Formula, Symmetry, Theory, Result
SrCu2As2 (strontium copper arsenide), P-3m1, r2SCAN, conventional cell volume 103.1 Å³; number of atoms in the cell 5
LiH, Fm-3m, PBE, volume of the unit cell (8 atoms) 63.88 Å³
BaSr2Ca4, I4/mmm, r2SCAN, cell volume 701.0 Å³; number of formula units Z 2
Ta3Nb2C5 (tantalum niobium carbide), Cm, PBEsol, unit cell volume 226.3 Å³; number of formula units Z 2
LiCaZnF6, P312, HSE06, cell volume 112.0 Å³; number of formula units Z 1; volume per atom 12.45 Å³
Ni3MoO6 (nickel molybdenum oxide), P-1, r2SCAN+U, unit cell volume 422.8 Å³; number of atoms in the cell 40; volume per atom 10.57 Å³
10H-zinc monosulfide, -, PET-OMAD-S (machine-learned potential), cell volume V (Z = 10) 384.4 Å³
ordered ZnTe0.125S0.875, F-43m, HSE06, unit-cell volume (64 atoms) 1345 Å³; volume per atom 21.01 Å³
GeSb2S2Te2, I-4m2, r2SCAN, conventional cell volume 394.3 Å³; number of formula units Z 2; volume per atom 28.17 Å³
Ga4SiSe4, I-4, HSE06, unit cell volume (Z = 2) 442.3 Å³
Ba3MgRu2O9 (barium magnesium ruthenium oxide), P63/mmc, r2SCAN, unit cell volume 408.9 Å³; number of atoms in the cell 30; volume per atom 13.63 Å³
Gd-Ni compound GdNi3, R-3m, r2SCAN, "cell volume (hexagonal axes, Z = 9) 513.4 Å³; volume per atom 14.26 Å³"